- monoclinic chromium trichloride: r²SCAN+U+rVV10 compression modulus 24 GPa
- a-Si0.8Al0.2N1.27/4H-SiC heterojunction: r²SCAN (remark: a learned potential made the glass) density ρ of the insulating film 2.763 g/cm3, optical dielectric constant of the insulator 3.829
- TlCa2ScBr8 (space group P2/m): r²SCAN+rVV10 Tl 6s electron count per atom (filled states) 2.0, occupied Tl 6s band center relative to the valence band maximum -3.43 eV, Tl 6p electron count per atom (filled states) 0.9, Sc 3d electron count per atom (filled states) 1.5, Br 4p electron count per atom (filled states) 5.6, occupied Br 4p band center relative to the valence band maximum -2.44 eV
- SrCl2(110) grown on LaNbO4(110): r²SCAN+rVV10 W_sep 0.748 J/m^2, minimum atom–atom distance between film and substrate 2.35 Å, interface dipole barrier 0.786 eV
- KBa4Sb3O (space group I4/mcm), neutral O vacancy, O-rich: r²SCAN+rVV10 defect formation enthalpy ΔHf 5.77 eV
- Ru2Zn2P (space group P4/mbm): r²SCAN interband ε2 averaged over 800–2500 nm 17
- Tl2HgNpBr6 (space group R3): r²SCAN+U Tl 6s electron count per atom (filled states) 2.0, occupied Tl 6s band center relative to the valence band maximum -3.56 eV, Tl 6p electron count per atom (filled states) 0.8, Hg 5d electron count per atom (filled states) 10, occupied Hg 5d band center relative to the valence band maximum -3.98 eV, Np 6d electron count per atom (filled states) 2.2
- K2TlMoF6 (space group P21/c): r²SCAN+U m(Mo) 1.76 μ_B
- KBaAsS3 (space group P2_1/c): r²SCAN+rVV10 shifted to the HSE06 gap refractive index at 589 nm approximately along c* 2.26, refractive index for 589 nm light polarised parallel to the b-axis 2.29, refractive index n at 3° from [100] (λ = 589 nm) 2.35
- calcium hafnate (space group Cmcm): r²SCAN effective electron mass in the b direction 0.48 m₀, electron effective mass along c 0.50 m₀, me* along a 1.9 m₀
- Zr3Ta2C5 (space group R-3m): r²SCAN compression modulus 273 GPa
- AcMgPtZn2 (space group Imm2): r²SCAN unscreened intraband plasma energy 5.32 eV, smallest principal Drude plasma energy ħω_p 4.81 eV, energy of the lowest plasmon mode 11.96 eV, −ε1/ε2 at 633 nm 1.2, solar absorptance of an opaque sample 30 %, light transmittance τv of a 10 nm layer 35 %
- CsTl2VBr8 (space group P2/m): HSE computed smallest direct gap 0.20 eV, computed Eg (with SOC) 0.19 eV
- Mg30ZnNiO32 (space group P4/mmm): r²SCAN+U energy above the ground-state hull 3 meV per atom, mass density 3.81 g/cm3
- scheelite-type PWO (space group I4_1/a), (001) face: r²SCAN specific surface energy 0.35 J/m^2
- BaPb (space group Cmcm), (001) face, terminated by a half-occupied layer of BaPb, with BaPb beneath: r²SCAN directionally averaged tensile surface stress 0.5 N/m
- BaPtZn (space group P6_3/mmc): r²SCAN (remark: metallic, and in good metals electrons carry most of the heat) electronic heat conductivity λe at 300 K by the Wiedemann–Franz–Lorenz law 44 W/(m·K), bulk/shear modulus ratio 2.67, speed of longitudinal sound waves 3.22 km/s, shear-wave speed cs 1.61 km/s, mean sound speed 1.80 km/s, Debye temperature 181 K, minimum lattice thermal conductivity 0.41 W/(m·K)
- PrIr2Zn4 (space group I4/mmm), neutral Pr-site vacancy, Pr-rich regime: r²SCAN defect formation enthalpy ΔHf 1.44 eV
- Cs2Zn3S4 (space group Ibam), T = 300 K: r²SCAN+rVV10 median mean free path of heat-carrying phonons 28 nm, median group velocity vg of the heat carriers 1.9 km/s, median τ of heat-carrying phonons 13 ps
- FeNi2Zn (space group Fm-3m), double counting: fixed, bands: r2scan, kelvin: 600: r²SCAN+DMFT at 600 K with a fixed double counting, paramagnetic DMFT gap in the paramagnetic phase 0.0 eV, maximum persistent local magnetic moment along one axis in the paramagnetic state (DMFT) 2.44 μ_B, maximum DMFT instantaneous local moment √⟨m_z²⟩ 2.66 μ_B
- 3C-germanium carbide: HSE computed smallest direct gap 4.59 eV, mass density 5.93 g/cm3
- Bi4Au3O12 (space group Im-3): r²SCAN unscreened intraband plasma energy 2.29 eV, solar absorptance of an opaque sample 72 %, light transmittance τv of a 10 nm layer 54 %, interband ε2 averaged over 800–2500 nm 9.4
- cristobalite-type BPO4 (space group I-4): optB86b-vdW enthalpy of formation -2.39 eV per atom
- K2Li2TiS4 (space group P4_2/mcm): r²SCAN energy above the ground-state hull 0.0 meV per atom, cohesive energy Ec 3.95 eV per atom, mass density 2.05 g/cm3